DFT results

HfZrO4(10-2) [P21] on an Al(111) [Fm-3m] substrate | r2SCAN+rVV10 (remark: an idealized interface; this method failed its lab check) | ion-relaxed inverse interfacial capacitance Ci⁻¹: 0.3 m²/F | ΔEOT (relaxed ions): 0.1 angstrom
Al2O3(0001) [R-3c] on an Al(111) [Fm-3m] substrate | r2SCAN+rVV10 (remark: an idealized interface; this method failed its lab check) | ion-relaxed inverse interfacial capacitance Ci⁻¹: -0.6 m²/F | ΔEOT (relaxed ions): -0.2 angstrom
AlGaN2(100) [Pmc21] on a CoSi2(110) [Fm-3m] substrate, which rearranged | r2SCAN+rVV10 (remark: an idealized interface; this method failed its lab check) | ion-relaxed inverse interfacial capacitance Ci⁻¹: 0.5 m²/F | ΔEOT (relaxed ions): 0.2 angstrom
HfO2(111) [Fm-3m] on a single-layer WS2 substrate | r2SCAN+rVV10 (remark: it rests on a soft mode; an idealized interface; this method failed its lab check) | ion-relaxed inverse interfacial capacitance Ci⁻¹: 11.2 m²/F | ΔEOT (relaxed ions): 3.9 angstrom
P4/nmm LaOF(001) on Fm-3m Rh(100) | r2SCAN+rVV10 (remark: an idealized interface; this method failed its lab check) | ion-relaxed inverse interfacial capacitance Ci⁻¹: 0.5 m²/F | ΔEOT (relaxed ions): 0.2 angstrom